Q: What does r2SCAN give for Cu2NiSi in No. 123?
A: The computed VBM–CBM gap is 0.00 eV.

Q: What does HSE06 give for SbPF6 in No. 6?
A: The computed VBM–CBM gap is 6.16 eV.

Q: What does r2SCAN give for Ce5NiPb3 in No. 193?
A: The average volume per atom is 30.4 Å3/atom.

Task: estimate the r2SCAN result for a neutral N vacancy defect in Hf2ON2 in No. 139 (N-rich).
Answer: formation energy before relaxation 4.99 eV